First-principles data

Crystal & Symmetry & Theory & Result \\
\hline
MnCr$_{2}$O$_{8}$ (manganese chromium oxide) & P-3 & r2SCAN+U+rVV10 & per-axis rms displacement of Mn atoms from equilibrium at 298 K 0.079 Å; per-axis rms displacement of Cr atoms from equilibrium at 298 K 0.080 Å; per-axis rms displacement of O atoms from equilibrium at 298 K 0.110 Å \\
double perovskite La$_{2}$NiTiO$_{6}$ & - & r2SCAN+U & per-axis rms displacement of La atoms from equilibrium at 298 K 0.074 Å; per-axis rms displacement of Ni atoms from equilibrium at 298 K 0.063 Å; per-axis rms displacement of Ti atoms from equilibrium at 298 K 0.062 Å; per-axis rms displacement of O atoms from equilibrium at 298 K 0.083 Å \\
Rb3Ru2Cl9 & P63/mmc & r2SCAN+rVV10 & per-axis rms displacement of Rb atoms from equilibrium at 298 K 0.159 Å; per-axis rms displacement of Ru atoms from equilibrium at 298 K 0.110 Å; per-axis rms displacement of Cl atoms from equilibrium at 298 K 0.142 Å \\
GeSiSe3 & C2/m & r2SCAN+rVV10 & per-axis rms displacement of Ge atoms from equilibrium at 298 K 0.141 Å; per-axis rms displacement of Si atoms from equilibrium at 298 K 0.111 Å; per-axis rms displacement of Se atoms from equilibrium at 298 K 0.125 Å \\
BaLaAgO3 & P21/m & r2SCAN & per-axis rms displacement of Ag atoms from equilibrium at 298 K 0.138 Å; per-axis rms displacement of Ba atoms from equilibrium at 298 K 0.124 Å; per-axis rms displacement of La atoms from equilibrium at 298 K 0.095 Å; per-axis rms displacement of O atoms from equilibrium at 298 K 0.115 Å \\
TaO$_{2}$ (tantalum oxide) & I4$_{1}$/a & r2SCAN & per-axis rms displacement of Ta atoms from equilibrium at 298 K 0.056 Å; per-axis rms displacement of O atoms from equilibrium at 298 K 0.080 Å \\
RbMgP (rubidium magnesium phosphide) & P4/nmm & r2SCAN+rVV10 & per-axis rms displacement of Rb atoms from equilibrium at 298 K 0.132 Å; per-axis rms displacement of Mg atoms from equilibrium at 298 K 0.101 Å; per-axis rms displacement of P atoms from equilibrium at 298 K 0.098 Å \\
YBiFe$_{2}$O$_{6}$ (yttrium bismuth iron oxide) & R3 & r2SCAN+U & per-axis rms displacement of Y atoms from equilibrium at 298 K 0.077 Å; per-axis rms displacement of Bi atoms from equilibrium at 298 K 0.077 Å; per-axis rms displacement of Fe atoms from equilibrium at 298 K 0.069 Å; per-axis rms displacement of O atoms from equilibrium at 298 K 0.084 Å \\